First-principles data

Ba2Ca3Mg2 in Cmmm was studied in r2SCAN+rVV10 (remark: the magnetic order is undecided), where its maximum local magnetic moment equals 0.02 μB and its volume magnetization μ$_{0M}$ equals 0.01 T.